Computed values

Ca4As2S (I-42d) by r²SCAN -> NLO coefficient d_powder 3.31 pm/V, maximum SHG coefficient d for parallel pump and harmonic polarizations 4.52 pm/V, Miller's rule coefficient Δ 0.014 pm/V
B₃AsO₆ (C2, no. 5) by r²SCAN -> NLO coefficient d_powder 1.15 pm/V, maximum SHG coefficient d for parallel pump and harmonic polarizations 1.59 pm/V, Miller's rule coefficient Δ 0.133 pm/V
CuPt-ordered Ga₂AsP by r²SCAN -> NLO coefficient d_powder 55.1 pm/V, maximum SHG coefficient d for parallel pump and harmonic polarizations 75.5 pm/V, Miller's rule coefficient Δ 0.068 pm/V
La₃SbS₆ (Cmc2₁, no. 36) by r²SCAN -> NLO coefficient d_powder 31.8 pm/V, maximum SHG coefficient d for parallel pump and harmonic polarizations 57.2 pm/V, Miller's rule coefficient Δ 0.148 pm/V
SrLaMgTaO₆ (Pc, no. 7) by r²SCAN -> NLO coefficient d_powder 2.24 pm/V, maximum SHG coefficient d for parallel pump and harmonic polarizations 3.24 pm/V, Miller's rule coefficient Δ 0.070 pm/V
Pb3ZrTi2O9 (Cm) by r²SCAN -> NLO coefficient d_powder 13.6 pm/V, maximum SHG coefficient d for parallel pump and harmonic polarizations 17.5 pm/V, Miller's rule coefficient Δ 0.111 pm/V
AgBi₂CuO₂Se₂ (P4̄m2, no. 115) by r²SCAN -> NLO coefficient d_powder 11.5 pm/V, maximum SHG coefficient d for parallel pump and harmonic polarizations 15.7 pm/V, Miller's rule coefficient Δ 0.009 pm/V
Zn₄Si₂O₇(OH)₂·H₂O (Imm2, no. 44) by r²SCAN -> NLO coefficient d_powder 0.30 pm/V, maximum SHG coefficient d for parallel pump and harmonic polarizations 0.69 pm/V, Miller's rule coefficient Δ 0.065 pm/V
Na₃AsS₃ (sodium thioarsenite) (P2₁3, no. 198) by r²SCAN -> NLO coefficient d_powder 0.36 pm/V, maximum SHG coefficient d for parallel pump and harmonic polarizations 0.49 pm/V, n 2.037, Miller's rule coefficient Δ 0.011 pm/V
MgTiRhAl (F-43m) by r²SCAN -> NLO coefficient d_powder 45.7 pm/V, maximum SHG coefficient d for parallel pump and harmonic polarizations 62.4 pm/V, n 4.641, Miller's rule coefficient Δ 0.005 pm/V
Li₄TaNb₃O₁₂ (R3, no. 146) by r²SCAN -> NLO coefficient d_powder 11.9 pm/V, maximum SHG coefficient d for parallel pump and harmonic polarizations 21.2 pm/V, Miller's rule coefficient Δ 0.207 pm/V
BaAg2SnSeS3 (P1) by r²SCAN -> NLO coefficient d_powder 8.58 pm/V, maximum SHG coefficient d for parallel pump and harmonic polarizations 13.8 pm/V, Miller's rule coefficient Δ 0.055 pm/V
LiBrO₄·3H₂O (P6₃mc, no. 186) by r²SCAN -> NLO coefficient d_powder 0.79 pm/V, maximum SHG coefficient d for parallel pump and harmonic polarizations 0.92 pm/V, Miller's rule coefficient Δ 0.257 pm/V
Sr₂ZnAs₂ (Cmc2₁, no. 36) by r²SCAN -> NLO coefficient d_powder 17.4 pm/V, maximum SHG coefficient d for parallel pump and harmonic polarizations 37.2 pm/V, Miller's rule coefficient Δ 0.033 pm/V
Ag₂Ga₂Se₃S (C2, no. 5) by r²SCAN -> NLO coefficient d_powder 28.7 pm/V, maximum SHG coefficient d for parallel pump and harmonic polarizations 43.1 pm/V, Miller's rule coefficient Δ 0.114 pm/V
Zn₃InGaO₆ (R3m, no. 160) by r²SCAN -> NLO coefficient d_powder 1.45 pm/V, maximum SHG coefficient d for parallel pump and harmonic polarizations 3.49 pm/V, Miller's rule coefficient Δ 0.048 pm/V
TlZnPO₄ (thallium zinc phosphate) (P2₁, no. 4) by r²SCAN -> NLO coefficient d_powder 1.27 pm/V, maximum SHG coefficient d for parallel pump and harmonic polarizations 2.62 pm/V, Miller's rule coefficient Δ 0.108 pm/V
Tl₃PO₄ (thallium(I) phosphate) (P6₃, no. 173) by r²SCAN -> NLO coefficient d_powder 4.85 pm/V, maximum SHG coefficient d for parallel pump and harmonic polarizations 11.6 pm/V, Miller's rule coefficient Δ 0.140 pm/V
In₄AsP₃ (Amm2, no. 38) by r²SCAN -> NLO coefficient d_powder 80.8 pm/V, maximum SHG coefficient d for parallel pump and harmonic polarizations 111 pm/V, Miller's rule coefficient Δ 0.102 pm/V
HgCd7Te8 (F-43m) by r²SCAN -> NLO coefficient d_powder 86.0 pm/V, maximum SHG coefficient d for parallel pump and harmonic polarizations 118 pm/V, n 2.849, Miller's rule coefficient Δ 0.238 pm/V
Tl3V5O14 (P31m) by r²SCAN -> NLO coefficient d_powder 17.8 pm/V, maximum SHG coefficient d for parallel pump and harmonic polarizations 22.1 pm/V, Miller's rule coefficient Δ 0.286 pm/V
Ag₂CuPO₄ (P1, no. 1) by r²SCAN -> NLO coefficient d_powder 60.4 pm/V, maximum SHG coefficient d for parallel pump and harmonic polarizations 107 pm/V, Miller's rule coefficient Δ 1.084 pm/V
Ba₂CaSi₄B₂O₁₄ (I4̄2m, no. 121) by r²SCAN -> NLO coefficient d_powder 0.56 pm/V, maximum SHG coefficient d for parallel pump and harmonic polarizations 0.77 pm/V, Miller's rule coefficient Δ 0.120 pm/V
BeF2 (P6222) by r²SCAN -> NLO coefficient d_powder 0.00 pm/V, maximum SHG coefficient d for parallel pump and harmonic polarizations 0.00 pm/V
MgP₂ (P4₃2₁2, no. 96) by r²SCAN -> NLO coefficient d_powder 0.00 pm/V, maximum SHG coefficient d for parallel pump and harmonic polarizations 0.00 pm/V
CaHfO₃ (calcium hafnate) (P4mm, no. 99) by r²SCAN -> NLO coefficient d_powder 2.96 pm/V, maximum SHG coefficient d for parallel pump and harmonic polarizations 3.53 pm/V, Miller's rule coefficient Δ 0.124 pm/V
InNbO₄ (indium niobate) (Pnc2, no. 30) by r²SCAN -> NLO coefficient d_powder 3.49 pm/V, maximum SHG coefficient d for parallel pump and harmonic polarizations 4.47 pm/V, Miller's rule coefficient Δ 0.063 pm/V
NaI₃O₈ (P4̄, no. 81) by r²SCAN -> NLO coefficient d_powder 5.72 pm/V, maximum SHG coefficient d for parallel pump and harmonic polarizations 7.81 pm/V, Miller's rule coefficient Δ 0.275 pm/V
beta-boron oxide (Cmc2₁, no. 36) by r²SCAN -> NLO coefficient d_powder 0.67 pm/V, maximum SHG coefficient d for parallel pump and harmonic polarizations 0.99 pm/V, Miller's rule coefficient Δ 0.098 pm/V